Compound & Symmetry & Theory & Bulk modulus [GPa] \\
\hline
C$_{36}$H$_{34}$N$_2$NiO$_6$ & P$\bar{1}$ & r2SCAN+rVV10 & 15 \\
Zr$_6$NiSb$_2$ & P$\bar{6}$2m & r²SCAN & 121 \\
Y2Ni3Ge2 & C2/m & r²SCAN & 117 \\
FeMoO3 & #148 & r2SCAN+U & 209 \\
Ti$_2$Nb$_7$O$_9$ & P4/mmm & r2SCAN+U & 246 \\
Hf$_3$Mn$_2$Si$_4$ & C2/m & r²SCAN & 133 \\
ZrPdCuGa & F$\bar{4}$3m & r²SCAN & 152 \\
Sn$_2$O$_3$ & R$\bar{3}$ & r2SCAN+rVV10 & 40 \\
La$_2$RhPd$_3$Ge$_4$ & P$\bar{4}$m2 & r²SCAN & 121 \\
Cu3AuAg2In4Sn2 & Fmm2 & PET-OMAD-S (machine-learned potential) & 76 \\
Pd$_9$AuZn$_2$ & P4/mmm & r²SCAN & 173 \\
HfPt$_5$Sb & P4/mmm & r²SCAN & 195 \\
FeCo$_5$Ge$_3$ & P6$_3$/mcm & r²SCAN & 189 \\
Au$_2$AgSn & P4/mmm & MACE-MPA-0 (machine-learned potential) & 83 \\
Pr$_3$YN$_4$ & I$\bar{4}$3m & r²SCAN & 147 \\
InGaSSe & P6$_3$mc & MACE-MPA-0+D3(BJ) (machine-learned potential) & 29 \\